Computed values

At the DFT (r2SCAN) level, BeGa4Ir5 (space group P4/mmm, tetragonal) shows an absorption cross section per particle volume (C_abs/V) for a small sphere immersed in water, 400 to 700 nm of 15 μm²/μm³ and an absorption cross section per particle volume (C_abs/V) for a small sphere immersed in water, 700 to 1350 nm of 6.9 μm²/μm³. According to DFT (r2SCAN), HoNiP (space group P63/mmc, hexagonal) has an absorption cross section per particle volume (C_abs/V) for a small sphere immersed in water, 400 to 700 nm of 21 μm²/μm³ and an absorption cross section per particle volume (C_abs/V) for a small sphere immersed in water, 700 to 1350 nm of 7.3 μm²/μm³. At the DFT (r2SCAN) level, MgTa2B6 (space group P6/mmm) shows an absorption cross section per particle volume (C_abs/V) for a small sphere immersed in water, 400 to 700 nm of 15 μm²/μm³ and an absorption cross section per particle volume (C_abs/V) for a small sphere immersed in water, 700 to 1350 nm of 4.7 μm²/μm³. According to DFT (r2SCAN), CaLa2Zn2 (space group Cmcm) has an absorption cross section per particle volume (C_abs/V) for a small sphere immersed in water, 400 to 700 nm of 22 μm²/μm³ and an absorption cross section per particle volume (C_abs/V) for a small sphere immersed in water, 700 to 1350 nm of 4.6 μm²/μm³. At the DFT (r2SCAN) level, Al2IrPtSr (space group P4/nmm, tetragonal) shows an absorption cross section per particle volume (C_abs/V) for a small sphere immersed in water, 400 to 700 nm of 21 μm²/μm³ and an absorption cross section per particle volume (C_abs/V) for a small sphere immersed in water, 700 to 1350 nm of 5.8 μm²/μm³. At the DFT (r2SCAN) level, Co2CuZr (space group P4/mmm, tetragonal) shows an absorption cross section per particle volume (C_abs/V) for a small sphere immersed in water, 400 to 700 nm of 8.0 μm²/μm³ and an absorption cross section per particle volume (C_abs/V) for a small sphere immersed in water, 700 to 1350 nm of 2.7 μm²/μm³. According to DFT (r2SCAN), Y2Pt2In (space group P4/mbm) has an absorption cross section per particle volume (C_abs/V) for a small sphere immersed in water, 400 to 700 nm of 18 μm²/μm³ and an absorption cross section per particle volume (C_abs/V) for a small sphere immersed in water, 700 to 1350 nm of 6.5 μm²/μm³. At the DFT (r2SCAN) level, NiSn (space group P6/mmm) shows an absorption cross section per particle volume (C_abs/V) for a small sphere immersed in water, 400 to 700 nm of 19 μm²/μm³ and an absorption cross section per particle volume (C_abs/V) for a small sphere immersed in water, 700 to 1350 nm of 5.2 μm²/μm³. According to DFT (r2SCAN), AlCa6Cu2 (space group Immm, orthorhombic) has an absorption cross section per particle volume (C_abs/V) for a small sphere immersed in water, 400 to 700 nm of 41 μm²/μm³ and an absorption cross section per particle volume (C_abs/V) for a small sphere immersed in water, 700 to 1350 nm of 6.4 μm²/μm³. At the r2SCAN+rVV10 level, La4SbPTe2 (space group P2/m) shows an absorption cross section per particle volume (C_abs/V) for a small sphere immersed in water, 400 to 700 nm of 8.8 μm²/μm³ and an absorption cross section per particle volume (C_abs/V) for a small sphere immersed in water, 700 to 1350 nm of 15 μm²/μm³. According to DFT (r2SCAN), Au4La3Y (space group P4/mmm, tetragonal) has an absorption cross section per particle volume (C_abs/V) for a small sphere immersed in water, 400 to 700 nm of 33 μm²/μm³ and an absorption cross section per particle volume (C_abs/V) for a small sphere immersed in water, 700 to 1350 nm of 6.8 μm²/μm³. According to DFT (r2SCAN), Y2AgSe (space group Cmcm) has an absorption cross section per particle volume (C_abs/V) for a small sphere immersed in water, 400 to 700 nm of 33 μm²/μm³ and an absorption cross section per particle volume (C_abs/V) for a small sphere immersed in water, 700 to 1350 nm of 7.1 μm²/μm³. According to DFT (r2SCAN), ScRh2Pt (space group P4/mmm) has an absorption cross section per particle volume (C_abs/V) for a small sphere immersed in water, 400 to 700 nm of 13 μm²/μm³ and an absorption cross section per particle volume (C_abs/V) for a small sphere immersed in water, 700 to 1350 nm of 3.0 μm²/μm³. At the DFT (r2SCAN) level, Mg3Si3Sr (space group Cmcm, orthorhombic) shows an absorption cross section per particle volume (C_abs/V) for a small sphere immersed in water, 400 to 700 nm of 6.2 μm²/μm³ and an absorption cross section per particle volume (C_abs/V) for a small sphere immersed in water, 700 to 1350 nm of 4.8 μm²/μm³. According to DFT (r2SCAN), PdTe2Zr6 (space group P-62m, hexagonal) has an absorption cross section per particle volume (C_abs/V) for a small sphere immersed in water, 400 to 700 nm of 15 μm²/μm³ and an absorption cross section per particle volume (C_abs/V) for a small sphere immersed in water, 700 to 1350 nm of 4.4 μm²/μm³. At the DFT (r2SCAN) level, AgAs4Ca2Cu3 (space group P-4m2, tetragonal) shows an absorption cross section per particle volume (C_abs/V) for a small sphere immersed in water, 400 to 700 nm of 17 μm²/μm³ and an absorption cross section per particle volume (C_abs/V) for a small sphere immersed in water, 700 to 1350 nm of 7.7 μm²/μm³.